First-principles data

TbInSiO5 in C2/c by r2SCAN+rVV10 (remark: 4f moments left out) → magnetic moment 0.00 μB per formula unit
LiCuCrF6 in C2/c by r2SCAN+U → net moment m per formula unit 2.00 Bohr magnetons
K2HgTe in Fm-3m by r2SCAN+rVV10 → magnetic moment per formula unit 0.00 μB
Pb2TaS2 in R-3m by vdW-DF-cx → net moment 0.00 μB/formula unit
VWSe4 in P-6m2 by LDA → net moment per formula unit 0.57 μB
K3PtO4 in P2/c by r2SCAN → total magnetic moment per formula unit 0.00 μB
Ca2Sn in Pnma by r2SCAN+rVV10 → magnetic moment 0.00 μB/formula unit
KAgMoS4 in I-4 by r2SCAN → total magnetic moment 0.00 μB per formula unit
RbCdAlTe3 in C2/c by HSE06 → net magnetic moment 0.00 μB/formula unit
Sr2CrRuO6 in C2/m by r2SCAN+U → net magnetic moment 0.00 μB per formula unit
EuAuTeF in P4/nmm by r2SCAN (remark: another spin order may be lower) → magnetic moment per formula unit 7.00 μB
Na3Li2BO4 in C2/c by PBE → magnetic moment 0.00 μB/formula unit
MgCr(CO3)2 in P-1 by r2SCAN+U+rVV10 → total spin moment 0.00 μB per formula unit
MoBe2 in Fd-3m by PBEsol → net moment m per formula unit 0.00 Bohr magnetons
Ba2IBrF2 in P4mm by r2SCAN → magnetic moment 0.00 μB/formula unit
YBiO4 in I41/a by r2SCAN → magnetic moment 0.00 μB/formula unit